- monoclinic Ge1 S4 Se4 Sn2 Zr1 (C2): PET-OMat-S+D3(BJ) (machine-learned potential) (remark: doubtful: it relaxed to a cell whose proportions differ from the given one's by over 8%) volume of the unit cell (24 atoms) 660.3 Å³
- trigonal Ca2 Hf4 N7 Y2 (P$\bar{3}$m1): r2SCAN meta-GGA cell volume V 210.6 Å³, number of atoms in the cell 15
- tetragonal Ge1 Tc2 (I4/mmm): r2SCAN meta-GGA unit cell volume 83.52 Å³, number of formula units Z 2
- orthorhombic Ag1 F7 Fe2 (Cmc2$_1$): r2SCAN+U unit cell volume (40 atoms) 562.0 Å³, volume per atom 14.05 Å³
- α-BiB$_3$O$_6$: vdW-DF-cx unit cell volume 220.0 Å³, number of formula units Z 2, volume per atom 11.00 Å³
- LiNbO3-type ZnSnO$_3$ (R3c): DFT (PBEsol) cell volume (hexagonal axes, 30 atoms) 339.5 Å³
- monoclinic Al2 Cl2 S1 Se1 (Pm): DFT-LDA conventional cell volume 139.9 Å³, number of atoms in the cell 6
- monoclinic Ba4 Co1 S5 (P2$_1$/m): HSE06 hybrid DFT unit-cell volume 587.6 Å³, number of formula units Z 2
- monoclinic Al3 Ga2 In3 N8 (Cm): PET-OMat-S (machine-learned potential) unit-cell volume 410.3 Å³, number of formula units Z 2
- tetragonal Be1 Mg1 O2 (P$\bar{4}$m2): r2SCAN meta-GGA unit-cell volume 36.68 Å³, number of formula units Z 1, volume per atom 9.170 Å³
- orthorhombic Au2 Cl3 Cs4 Rb1 (Amm2): r2SCAN+rVV10 conventional cell volume (20 atoms) 686.0 Å³
- hexagonal Ge1 Zr1 (P6$_3$/mmc): DFT-LDA cell volume 77.45 Å³, number of formula units Z 2
- triclinic Bi7 Ga15 Ir1 O36 Tl1 (P1): r2SCANh unit cell volume (Z = 1) 777.0 Å³
- Lu2CuPS2 (C2/m): r2SCAN meta-GGA unit cell volume (72 atoms) 1464 Å³
- trigonal As1 B4 N1 P2 (P3m1): SG4 unit cell volume 84.61 Å³, number of atoms in the cell 8, volume per atom 10.58 Å³
- monoclinic C1 Ti1 Zr1 (C2/m): r2SCAN meta-GGA cell volume 183.0 Å³, number of formula units Z 4